## orthorhombic InNb4Te8 (#44)
r2SCAN+rVV10 results
width of the fully spin-polarized energy window below the VBM: 0.12 eV
CBM offset between the two spin channels: 0.12 eV